r2SCAN+rVV10 run on YLaLi2Te4 (P2/m, monoclinic) finished: calculated band gap = 1.30 eV